DFT results

Compound	Symmetry	Method	Permittivity at 633 nm (ε1)	Permittivity at 633 nm (ε2)
tetragonal La2HfIn9	P4/mmm	r²SCAN	-14	24
Y8Si3Te4S	R-3m	r²SCAN+rVV10	5.5	10
tetragonal Ca5ZnIn4	P4/mmm	r²SCAN	-7.9	12
orthorhombic Sn3BiAs4	Cmmm	r²SCAN+rVV10	-31	38
B2 MnNi	Pm-3m	r²SCAN	-2.4	15
orthorhombic Ta5Nb	Cmmm	r²SCAN	-3.9	7.2
tetragonal ScCo2NiB	P4/mmm	r²SCAN	3.9	23
tetragonal NbAu3	P4/mmm	r²SCAN	-8.0	18
tetragonal V3Fe	P4/mmm	r²SCAN	-1.4	26
monoclinic BiSnSe3	P2_1/m	r²SCAN+rVV10	12	8.8
monoclinic AsP	P2_1/m	r²SCAN+rVV10	14	2.5
cubic Cs4Au3	I-43d	r²SCAN	1.7	0.50